Formula & Symmetry & Case & Theory & Remark & Result & measured \\
\hline
triclinic Ni2InGeO6 & P1 & - & r2SCAN+U & - & single-crystal elastic constant C24 2.6 GPa; single-crystal elastic constant C25 -18.6 GPa; single-crystal elastic constant C26 -2.9 GPa; single-crystal elastic constant C34 1.9 GPa; single-crystal elastic constant C35 -6.0 GPa; single-crystal elastic constant C36 2.8 GPa & - \\
perovskite SmCrO3 & - & - & revTPSS & 4f moments left out & m_spin(Cr) 2.25 Bohr magnetons & - \\
GeV2O6 & P-1 & (01-1) surface, ending in half a plane of O over VO & r2SCAN & - & perpendicular relaxation of the outermost oxygen atoms away from the slab's central plane -0.04 Å & - \\
bixbyite-type Bi2O3 & - & - & r2SCAN+rVV10 & - & net magnetic moment μ 0.00 μB per atom & - \\
monoclinic Sc3Ni7Si4 & C2/m & - & r2SCAN & - & spectral reflectance R(λ) at 450 nm 50 %; spectral reflectance R(λ) at 550 nm 53 %; spectral reflectance R(λ) at 633 nm 56 %; spectral reflectance R(λ) at 650 nm 56 % & - \\
BaAuGa2Sn & Imm2 & - & r2SCAN & - & spectral extent of optical hyperbolicity 0.00 eV; average imaginary part of the interband relative permittivity (800–2500 nm) 38 & - \\
α-quartz GeO2 & P3121 & vacancy of O next to a vacancy of O & r2SCAN & - & ε(-1/-2) − E_v 4.54 eV & - \\
cubic Sn(SeO3)2 & Pa-3 & - & r2SCAN & - & O 2p orbital occupancy per atom 4.9; occupied O 2p band center relative to the valence band maximum -2.34 eV & - \\
monoclinic NaSrCrF6 & P21/c & - & r2SCAN+U & - & Cr–F nearest-neighbor distance 1.89 Å; Na–F nearest-neighbor distance 2.18 Å; Sr–F nearest-neighbor distance 2.44 Å & - \\
monoclinic Al3P2As & C2/m & - & PBEsol & - & lowest zone-center optical phonon frequency (negative if imaginary) 63.26 1/cm & - \\
Y6Ni2Al & Immm & - & r2SCAN & - & yttrium 4d density of states at the Fermi energy per eV per yttrium atom 0.92; nickel 3d density of states at the Fermi energy per eV per nickel atom 0.41; aluminum 3p density of states at the Fermi energy per eV per aluminum atom 0.27 & - \\
cubic PaSi3 & Pm-3m & - & PBEsol & - & shear modulus 96 GPa; tensile modulus 233 GPa & - \\
monoclinic NaGaAs & C2/m & - & r2SCAN+SOC & - & valence-band spin splitting 0.00 meV; valence-band spin-splitting strength α_v 0.00 eV Å; conduction-band spin splitting 0.00 meV; spin-splitting parameter α of the conduction band 0.00 eV Å & - \\
orthorhombic Ti2Sb & Pnma & - & r2SCAN & - & CIELAB lightness 77; a* value -2; CIELAB b* (+ yellow, − blue) 4; C* 4 & - \\
monoclinic InVTe2O8 & P21/c & - & r2SCAN+rVV10 & - & shear modulus 32.9 GPa; tensile modulus 81.1 GPa; lateral contraction ratio ν 0.23; ρ 5.48 g cm⁻³; inverse volume compressibility 47.3 GPa; elastic anisotropy (universal index) 0.61 & density = 5.391 g/cm³ (X-ray density) \\
Mo2C & P-3m1 & - & PBEsol & - & lowest zone-center optical phonon frequency (negative if imaginary) 200.9 1/cm & - \\
Zr2Sn & P63/mmc & - & r2SCAN & - & DOS at E_F with SOC 0.24 per eV per atom & - \\
monoclinic C32H16O6 & P21/c & under an applied pressure of 3 GPa & r2SCAN+D3(BJ) & without LO-TO splitting & ω_max(Γ) 3257 1/cm & - \\
tetragonal Ca4MnCu5Ni2As8 & I-42m & - & PBEsol & - & ΔH_f -0.55 eV per atom & - \\
orthorhombic SrCaCuAu & Amm2 & - & r2SCAN & - & shear modulus 18.8 GPa; tensile modulus 48.7 GPa; lateral contraction ratio ν 0.30; ρ 6.04 g cm⁻³; inverse volume compressibility 40.3 GPa; elastic anisotropy (universal index) 0.26 & - \\
tetragonal LuNi2Ge2 & I4/mmm & - & r2SCAN & - & calculated bandgap 0.00 eV & - \\
monoclinic InGaHfF6 & C2 & - & HSE06 & - & calculated lowest direct bandgap 4.97 eV; calculated SOC-corrected band gap 4.46 eV; calculated E_g^dir (with SOC) 4.93 eV & - \\
columbite CaNb2O6 & - & - & r2SCAN & - & one-dimensional r.m.s. amplitude of vibration of calcium atoms at 0 K 0.048 Å; one-dimensional r.m.s. amplitude of vibration of niobium atoms at 0 K 0.033 Å; one-dimensional r.m.s. amplitude of vibration of oxygen atoms at 0 K 0.057 Å & - \\
monoclinic Rb2SrZrSe4 & P2/m & - & r2SCAN+rVV10 & - & conduction-band effective mass 0.68 m_e & - \\